crystal & symmetry & case & theory & result \\
\hline
Hf2ZrNi4Sb4 & I-42m & at 600 K & r²SCAN & a-axis lattice thermal conductivity 4.2 W m⁻¹ K⁻¹; κ$_{lat}$ (b axis) 4.2 W m⁻¹ K⁻¹; lattice part of the thermal conductivity along c 3.9 W m⁻¹ K⁻¹ \\
NdSBr & No. 14 & at 300 K & r2SCAN+rVV10 & phononic part of the thermal conductivity 2.0 W m⁻¹ K⁻¹; isotope-pure lattice thermal conductivity (LTC) 2.1 W m⁻¹ K⁻¹; κ$_{L}$ at 100 nm grain size 1.6 W m⁻¹ K⁻¹; lattice contribution to the thermal diffusivity 1.5 mm²/s; ρc_v 1.40 MJ/(m³ K); mode-heat-capacity-weighted average anharmonic linewidth as a percentage of frequency 2.1 \\
Ba$_{3}$Ga$_{2}$N$_{4}$ & No. 52 & at 600 K & r²SCAN & a-axis lattice thermal conductivity 1.0 W m⁻¹ K⁻¹; κ$_{lat}$ (b axis) 1.9 W m⁻¹ K⁻¹; lattice part of the thermal conductivity along c 0.91 W m⁻¹ K⁻¹ \\
CsGdHgSe3 & Cmcm & at 300 K & r2SCAN+rVV10 & a-axis lattice thermal conductivity 1.5 W m⁻¹ K⁻¹; κ$_{lat}$ (b axis) 0.49 W m⁻¹ K⁻¹; lattice part of the thermal conductivity along c 1.1 W m⁻¹ K⁻¹ \\
Ca2RhHfO6 & P21/c & at 300 K & r²SCAN & a-axis lattice thermal conductivity 5.4 W m⁻¹ K⁻¹; κ$_{lat}$ (b axis) 5.5 W m⁻¹ K⁻¹; lattice part of the thermal conductivity along c 5.9 W m⁻¹ K⁻¹ \\
scheelite-type LiYbF$_{4}$ & - & at 300 K & r²SCAN & phononic part of the thermal conductivity 5.4 W m⁻¹ K⁻¹; isotope-pure lattice thermal conductivity (LTC) 5.4 W m⁻¹ K⁻¹; κ$_{L}$ at 100 nm grain size 3.6 W m⁻¹ K⁻¹; lattice contribution to the thermal diffusivity 1.8 mm²/s; ρc_v 3.02 MJ/(m³ K); mode-heat-capacity-weighted average anharmonic linewidth as a percentage of frequency 2.2 \\
Sr$_{2}$CaP$_{4}$ & No. 43 & at 600 K & r2SCAN+rVV10 & phononic part of the thermal conductivity 1.2 W m⁻¹ K⁻¹; isotope-pure lattice thermal conductivity (LTC) 1.2 W m⁻¹ K⁻¹; κ$_{L}$ at 100 nm grain size 0.91 W m⁻¹ K⁻¹; lattice contribution to the thermal diffusivity 0.71 mm²/s; ρc_v 1.64 MJ/(m³ K); mode-heat-capacity-weighted average anharmonic linewidth as a percentage of frequency 5.7 \\
Mn$_{2}$InCr$_{3}$Se$_{8}$ & No. 166 & at 300 K & r²SCAN & phononic part of the thermal conductivity 6.7 W m⁻¹ K⁻¹; isotope-pure lattice thermal conductivity (LTC) 6.8 W m⁻¹ K⁻¹; κ$_{L}$ at 100 nm grain size 3.3 W m⁻¹ K⁻¹; lattice contribution to the thermal diffusivity 3.9 mm²/s; ρc_v 1.73 MJ/(m³ K); mode-heat-capacity-weighted average anharmonic linewidth as a percentage of frequency 0.89 \\
MnCrO$_{3}$ & No. 2 & at 300 K & r2SCAN+U & a-axis lattice thermal conductivity 24 W m⁻¹ K⁻¹; κ$_{lat}$ (b axis) 24 W m⁻¹ K⁻¹; lattice part of the thermal conductivity along c 28 W m⁻¹ K⁻¹ \\
ScSnNbO$_{6}$ & No. 102 & at 600 K & r²SCAN & phononic part of the thermal conductivity 5.8 W m⁻¹ K⁻¹; isotope-pure lattice thermal conductivity (LTC) 5.8 W m⁻¹ K⁻¹; κ$_{L}$ at 100 nm grain size 4.5 W m⁻¹ K⁻¹; lattice contribution to the thermal diffusivity 1.8 mm²/s; ρc_v 3.20 MJ/(m³ K); mode-heat-capacity-weighted average anharmonic linewidth as a percentage of frequency 4.4 \\
Hf2ZrS6 & C2/m & at 300 K & r2SCAN+rVV10 & a-axis lattice thermal conductivity 6.5 W m⁻¹ K⁻¹; κ$_{lat}$ (b axis) 12 W m⁻¹ K⁻¹; lattice part of the thermal conductivity along c 5.4 W m⁻¹ K⁻¹ \\
Ruddlesden-Popper SrLa$_{2}$Al$_{2}$O$_{7}$ & - & at 300 K & r²SCAN & phononic part of the thermal conductivity 8.4 W m⁻¹ K⁻¹; isotope-pure lattice thermal conductivity (LTC) 8.4 W m⁻¹ K⁻¹; κ$_{L}$ at 100 nm grain size 6.0 W m⁻¹ K⁻¹; lattice contribution to the thermal diffusivity 3.2 mm²/s; ρc_v 2.67 MJ/(m³ K); mode-heat-capacity-weighted average anharmonic linewidth as a percentage of frequency 2.2 \\
La$_{2}$OSeF$_{2}$ & No. 176 & at 600 K & r²SCAN & a-axis lattice thermal conductivity 1.0 W m⁻¹ K⁻¹; κ$_{lat}$ (b axis) 1.0 W m⁻¹ K⁻¹; lattice part of the thermal conductivity along c 2.9 W m⁻¹ K⁻¹ \\
Ag$_{2}$BeGeSe$_{4}$ & No. 82 & at 300 K & r²SCAN & a-axis lattice thermal conductivity 0.88 W m⁻¹ K⁻¹; κ$_{lat}$ (b axis) 0.88 W m⁻¹ K⁻¹; lattice part of the thermal conductivity along c 0.63 W m⁻¹ K⁻¹ \\
perovskite CuSeO$_{3}$ & No. 62 & at 300 K & r²SCAN & phononic part of the thermal conductivity 5.2 W m⁻¹ K⁻¹; isotope-pure lattice thermal conductivity (LTC) 5.3 W m⁻¹ K⁻¹; κ$_{L}$ at 100 nm grain size 3.9 W m⁻¹ K⁻¹; lattice contribution to the thermal diffusivity 1.9 mm²/s; ρc_v 2.72 MJ/(m³ K); mode-heat-capacity-weighted average anharmonic linewidth as a percentage of frequency 2.0 \\
La$_{3}$AlCrSe$_{7}$ & No. 1 & at 300 K & r2SCAN+rVV10 & a-axis lattice thermal conductivity 0.76 W m⁻¹ K⁻¹; κ$_{lat}$ (b axis) 0.58 W m⁻¹ K⁻¹; lattice part of the thermal conductivity along c 0.59 W m⁻¹ K⁻¹ \\